Computed values

r2SCAN+rVV10 gives HgF2(110) (Fm-3m)/AlSb(110) (F-43m), lattice match 2 a work of separation of 2.55 J/m² and a shortest nearest-neighbor distance across the interface of 1.68 angstrom.
r2SCAN+rVV10 gives Rb2LuCuCl6 (space group Fm-3m) an energy above the hull (EAH) of 24 meV atom⁻¹, a cohesive energy (E_coh) of 3.95 eV atom⁻¹ and a ρ_calc of 3.99 g/cm^3.
r2SCAN predicts that CaBiTi(PO4)3 (space group R3c) has an energy above the hull (EAH) of 93 meV atom⁻¹, a cohesive energy (E_coh) of 5.52 eV atom⁻¹, a ρ_calc of 4.04 g/cm^3 and a ΔEf with SOC of -2.525 eV atom⁻¹.
RS-DDH predicts that Sc2VAsO8 (space group No. 38) has a computed band gap of 5.65 eV.
r2SCAN+U gives BaMn3(CO3)4 (space group R32) an occupation n_2p per O atom of 4.9 and a normalized first moment of the occupied O 2p projected density of states about the VBM of -4.31 eV.
r2SCAN with HSE06 band edges predicts that V(S) in kesterite copper zinc germanium sulfide (in the growth limit that most favours this defect) (remark: further charges may be stable) has a formation energy in the +2 charge state with the Fermi level at the valence band maximum of 2.31 eV and a formation energy in the 0 charge state with the Fermi level at the valence band maximum of 1.54 eV.
r2SCAN gives ordered Ba0.5Ca0.5Fe2O4 (space group No. 162) a ⟨μ_spin(Fe)⟩ including induced moments of 4.57 μ_B.
a fit to the RPA's screening (on r2SCAN's bands) predicts that ZnBe3Se4 (space group P-43m) has an inverse screening radius of 1.26 Å⁻¹.
PBEsol gives ordered Hf0.5Ti1.5SiC3 (space group No. 156) ((0001) in-plane biaxial strain of +0.75%) (remark: doubtful) a mean high-frequency relative permittivity of 16.63 and a direction-averaged n(0) of 4.078.
r2SCAN predicts that Pr4Mn2As5 (space group No. 164) (remark: metallic, and in good metals electrons carry most of the heat) has a B/G of 1.53, a vl of 4.68 km s⁻¹, a transverse elastic wave velocity vt of 2.76 km s⁻¹, a Debye velocity of 3.06 km s⁻¹, a Debye temperature (ΘD) of 310 K and a minimum lattice thermal conductivity of 0.66 W/m-K.
r2SCAN+rVV10 gives amorphous As16Se48S26Te10 (remark: a learned potential made the glass) a harmonic phonon specific heat at 100 K of 0.237 J g⁻¹ K⁻¹, a harmonic phonon specific heat at 150 K of 0.283 J g⁻¹ K⁻¹, a harmonic phonon specific heat at 200 K of 0.307 J g⁻¹ K⁻¹, a harmonic phonon specific heat at 250 K of 0.321 J g⁻¹ K⁻¹, a harmonic phonon specific heat at 300 K of 0.329 J g⁻¹ K⁻¹ and a harmonic phonon specific heat at 400 K of 0.338 J g⁻¹ K⁻¹.
r2SCAN gives La3Mg2Ni4 (space group C2/m) a C44 of 26.5 GPa, a C55 of 27.7 GPa, a C66 of 17.6 GPa, a C15 of -3.0 GPa, a C25 of -2.8 GPa and a C35 of 3.1 GPa.
r2SCAN gives the (001) surface plane of Ag3SnP7 (space group No. 11) (outermost layer 3 Ag, subsurface 3 P, from the bulk band edges) a valence band maximum below the vacuum level of 4.65 eV.
r2SCAN predicts that Ni2AgZn3 (space group No. 123) has a ⟨V_Bader⟩(Ni) of 12.3 Å3, a ⟨V_Bader⟩(Ag) of 17.0 Å3 and a ⟨V_Bader⟩(Zn) of 12.0 Å3.
HSE06 + spin-orbit coupling predicts that free carriers (electrons) in orthorhombic Li2NiO2 has a peak relaxation-time-normalized power factor at 300 K of 15 ×10¹⁰ W/(m K² s), a peak relaxation-time-normalized power factor at 600 K of 40 ×10¹⁰ W/(m K² s) and a peak relaxation-time-normalized power factor at 900 K of 60 ×10¹⁰ W/(m K² s).
EAM (force field) predicts that MgPd5 (space group No. 65) (+2.4% biaxial strain in (001), no Poisson relaxation) has a strain-induced change in total energy of 15.21 meV atom⁻¹ and an average of the two in-plane principal stresses (tension taken as positive) of 6.014 GPa.